Computed values

[r2SCAN meta-GGA] Ag5SbTe4 [C2/m, No. 12]: conventional cell volume (20 atoms) = 525.8 Å³
[GGA-PBEsol] Cu4Zr3Si2 [P-62m, No. 189]: volume of the unit cell (9 atoms) = 136.0 Å³